DFT results

GeTe$_2$O$_6$ (C2/c) was studied in r2SCAN meta-GGA, where its bulk elastic modulus equals 13 GPa.
Within r2SCAN meta-GGA, intermetallic NbRuRhPt (Pmmm) is found to have a density of electronic states at ε$_F$ of 0.46 per eV per atom.
intermetallic Ca$_3$Ir$_2$Ga$_2$ (Pbcm) was studied in r2SCAN meta-GGA, where its volume equals 22 Å³ per atom.
Zr on Si's site next to a vacancy of Si in alpha-quartz SiO2 (P3221) was studied in r2SCAN meta-GGA (remark: Zr_Si–v_Si(-2) can rearrange into a lower defect; Zr_Si–v_Si(-2) may not be converged; Zr_Si–v_Si can rearrange into a lower defect), where its metastable (2-/3-) thermodynamic transition level above the valence band edge equals 5.00 eV.
Within rev-vdW-DF2, AgCuIn$_2$Se$_4$ (silver copper indium selenide) (I$\bar{4}$) (remark: doubtful: it includes the strain energy of another functional's geometry) is found to have a formation energy from the elements of -0.4 eV per atom.
Within r2SCAN meta-GGA, Mg2Ni2RhZn5 (P4/mbm) is found to have a real permittivity ε′ at 633 nm of -0.95 and an imaginary part of the dielectric constant at a wavelength of 633 nm of 17.
Within AM05, a Zn$_{Ag}$ center in intermetallic LaAg$_2$Al$_2$ (I4/mmm) (1/10 substitution) is found to have a N(E) within ~0.4 eV of E$_F$ of 0.599 states/eV per atom.
RbPtWO6 (Imma) was studied in r2SCAN meta-GGA, where its electron occupation of the 4p subshell per rubidium atom equals 6.0, its band center ε_4p − E$_F$ of occupied Rb states equals -9.38 eV, its electron occupation of the 5d subshell per platinum atom equals 7.3, its band center ε_5d − E$_F$ of occupied Pt states equals -4.44 eV, its electron occupation of the 5d subshell per tungsten atom equals 3.1 and its band center ε_5d − E$_F$ of occupied W states equals -4.82 eV.
Within r2SCAN meta-GGA, Ba7Pt5 (C2/m) is found to have an electron occupation of the 5p subshell per barium atom of 6.0, a band center ε_5p − E$_F$ of occupied Ba states of -13.89 eV, an electron occupation of the 5d subshell per platinum atom of 9.5 and a band center ε_5d − E$_F$ of occupied Pt states of -2.66 eV.
Within PET-OMat-S (machine-learned potential), Na4Au2PAs (Amm2) is found to have a lowest Γ-point phonon frequency excluding acoustic modes (imaginary reported as negative) of 38.78 1/cm.
Within r²SCAN+rVV10, P63/mmc Ti2GaN(0001) on P-31c Ti3O(0001) is found to have an ideal work of separation (W$_{sep}$) of 4.77 J/m², a minimum interfacial distance of 2.95 Å and a Φ(Ti$_2$GaN) − Φ(Ti$_3$O) of 0.16 eV.
K$_2$AtF (P4/nmm) was studied in r²SCAN+rVV10, where its energy offset between the first and second valence bands equals 0.00 eV.
Within Stillinger-Weber (force field), CdHg$_4$Se$_3$STe (C222$_1$) (-1% isotropic strain within the (010) plane) is found to have a volume of 28 Å³ per atom.
Within r²SCAN+rVV10, antimony selenide (C2/m) is found to have a formation energy from the elements of -0.3 eV per atom. Measurements on Sb2Se3 (Pnma) find a formation enthalpy of -30.5 kcal/mol (298 K, high-temperature calorimetry).
C$_3$H$_3$N$_3$S$_3$ (P$\bar{1}$) (at 2 GPa) was studied in rVV10 (remark: doubtful: the cell may not be fully relaxed; without LO-TO splitting), where its ω$_{max}$(Γ) equals 3206 1/cm.
SrPdCuGa (R3m) was studied in r2SCAN meta-GGA, where its absorption cross section per unit volume of a small sphere in water from 400 to 700 nm equals 38 μm²/μm³ and its absorption cross section per unit volume of a small sphere in water from 700 to 1350 nm equals 4.0 μm²/μm³.
Within r2SCAN meta-GGA, intermetallic Ag$_3$ZnGa$_2$ (Pmmn) is found to have a d$_{NN}$(Ag–Ga) of 2.76 Å and a d$_{NN}$(Ag–Zn) of 2.77 Å.
LaYTe$_3$ (lanthanum yttrium telluride) (Cmcm) was studied in r²SCAN+rVV10 and r²SCAN, where its electron Fröhlich coupling constant equals 1.10, its conduction-band polaron binding energy equals 22 meV, its polaron-renormalized electron effective mass equals 0.71 mₑ, its hole Fröhlich parameter α$_h$ equals 0.952, its hole polaron stabilization energy equals 20 meV and its polaron effective mass m$_p$* (holes) equals 0.51 mₑ.
Within r²SCAN+U, BiFe2ScO6 (R3) (at 300 K) is found to have a phonon frequency below which 50% of the heat is carried for a grain size of 100 nm of 59 1/cm and a phonon frequency below which 90% of the heat is carried for a grain size of 100 nm of 254 1/cm.
YScAsTe (R3m) was studied in r²SCAN+rVV10, where its Fermi-level DOS including spin-orbit effects equals 0.53 per eV per atom.
Within r²SCAN+U, CaY3Mn4O12 (Pm) is found to have an average Ca Bader charge of 1.60 e, an average Y Bader charge of 2.24 e, an average Mn Bader charge of 1.85 e and an average O Bader charge of -1.31 e.
Within r2SCAN meta-GGA, the 193Ir Mössbauer spectrum of intermetallic Mg$_5$IrAu (P4/mmm) is found to have an Ir IS vs. Ir metal of 1.21 mm/s.
Ag$_6$TiCl$_{12}$ (silver titanium chloride) (R$\bar{3}$) was studied in r²SCAN+rVV10, where its d$_{NN}$(Ti–Cl) equals 2.35 Å and its d$_{NN}$(Ag–Cl) equals 2.50 Å.
CrHP$_2$O$_7$·7H$_2$O (P$\bar{1}$) was studied in r²SCAN+U+rVV10, where its electron occupation of the 2p subshell per oxygen atom equals 5.0 and its band center ε_2p − E$_{VBM}$ of occupied O states equals -3.86 eV.